DFT results

At the BEEF-vdW level, chalcopyrite zinc germanium diarsenide (I-42d) shows a unit cell volume of 383.8 Å³ and a number of formula units Z of 4. According to optB88-vdW, tetradymite-type Bi2SeTe2 (R-3m) has a unit cell volume (hexagonal axes, Z = 3) of 519.2 Å³. According to DFT-PBEsol, Ga2PAs (Cm) has a unit cell volume of 341.2 Å³, a number of atoms in the cell of 16 and a volume per atom of 21.32 Å³. According to DFT (r2SCAN), CdRhNiHg (F-43m) has a unit cell volume of 252.0 Å³ and a number of formula units Z of 4. At the DFT (LDA) level, PbNbF6 (Fm-3m) shows a unit cell volume (Z = 4) of 657.8 Å³ and a volume per atom of 20.56 Å³. According to MACE-MPA-0 (machine-learned potential), Ag4Si3 (I4mm) has a unit cell volume (Z = 2) of 233.3 Å³. At the DFT-PBEsol level, Mg2LaPd2 (I4/mmm) shows a unit cell volume of 209.5 Å³ and a number of formula units Z of 2. According to PBE+U, TlFeO2F2 (P-1) has a unit cell volume of 154.4 Å³, a number of formula units Z of 2 and a volume per atom of 12.87 Å³. According to r2SCAN+rVV10, TlSrSBr (R3m) has a unit cell volume (hexagonal axes) of 382.3 Å³ and a number of formula units Z of 3. At the DFT (r2SCAN) level, Zr6MnBi2 (P-62m) shows a unit cell volume (9 atoms) of 204.0 Å³. According to DFT (r2SCAN), BaSr3Ir2O9 (P-3m1) has a unit cell volume (Z = 1) of 234.0 Å³ and a volume per atom of 15.60 Å³. According to DFT (r2SCAN), TaCuPtPd (I-4m2) has a unit cell volume (Z = 2) of 117.6 Å³. At the DFT (r2SCAN) level, La2Sn (Pnma) shows a unit cell volume (12 atoms) of 391.3 Å³ and a volume per atom of 32.61 Å³. According to r2SCAN+U, CuVO3 (C2/m) has a unit cell volume of 272.4 Å³ and a number of atoms in the cell of 20. At the DFT-PBEsol level, Zr4RhGa (P4/mcc) shows a unit cell volume (12 atoms) of 234.6 Å³. According to DFT (r2SCAN), ScCr2 (I4122) has a unit cell volume (Z = 4) of 216.5 Å³ and a volume per atom of 18.04 Å³. According to GFN1-xTB (tight binding), In2AlP3 (I-4m2) has a unit cell volume (12 atoms) of 294.7 Å³. At the DFT-PBEsol level, ScGaSb2 (C2221) shows a unit cell volume (16 atoms) of 364.5 Å³ and a volume per atom of 22.78 Å³. According to DFT (r2SCAN), Y4Sc3Pd2 (C2/m) has a unit cell volume of 474.5 Å³ and a number of atoms in the cell of 18. According to r2SCAN+rVV10, KZnP (P63/mmc) has a unit cell volume of 142.4 Å³ and a number of formula units Z of 2. According to DFT (r2SCAN), SrCaPt10 (P6/mmm) has a unit cell volume of 221.3 Å³ and a number of formula units Z of 1. At the vdW-DF2 level, SnPb5Si2 (Amm2) shows a unit cell volume of 642.6 Å³ and a number of formula units Z of 2. According to PBE+U, Sr3TiCr2O9 (P-3m1) has a unit cell volume of 371.1 Å³ and a number of atoms in the cell of 30. At the DFT-PBEsol level, fluorite-type Al2Cu (Fm-3m) shows a unit cell volume (12 atoms) of 189.0 Å³ and a volume per atom of 15.75 Å³. According to SevenNet-0 (machine-learned potential), HfSi3O8 (C2/m) has a unit cell volume of 218.3 Å³, a number of formula units Z of 2 and a volume per atom of 9.096 Å³. At the Stillinger-Weber (force field) level, Hg2Zn3Se4Te (R3m) shows a unit cell volume (hexagonal axes) of 778.2 Å³, a number of atoms in the cell of 30 and a volume per atom of 25.94 Å³. According to hybrid DFT (HSE06), Be2TeS (I-42d) has a unit cell volume of 287.2 Å³, a number of atoms in the cell of 16 and a volume per atom of 17.95 Å³. According to DFT-PBEsol, SrCaO4 (C2/m) has a unit cell volume (12 atoms) of 162.3 Å³ and a volume per atom of 13.52 Å³. At the DFT-PBEsol level, Sr4Ca4Mg3Ag (P1) shows a unit cell volume (12 atoms) of 455.5 Å³. At the DFT-PBE level, Yb (ytterbium) (P63/mmc) (remark: doubtful) shows a unit cell volume of 68.43 Å³, a number of atoms in the cell of 2 and a volume per atom of 34.21 Å³. According to TPSS, CdMgSTe (Pmm2) has a unit cell volume (4 atoms) of 117.7 Å³ and a volume per atom of 29.42 Å³. According to DFT (r2SCAN), InGa2As3 (C2) has a unit cell volume of 588.8 Å³ and a number of formula units Z of 4.